DFT results

Formula & Space group & Method & Remark & Migration barrier for O by vacancies in all three directions [eV] \\
\hline
O3ScTi & R-3, No. 148 & r2SCAN+U (on a learned potential's structures, which DFT didn't relax again where its forces were small, with any size correction from that potential's own relaxations) & here with no correction for the supercell's size & 1.01 \\
brownmillerite Ba2In2O5 & - & r2SCAN (on a learned potential's structures, which DFT didn't relax again where its forces were small, with any size correction from that potential's own relaxations) & here with no correction for the supercell's size & 0.97 \\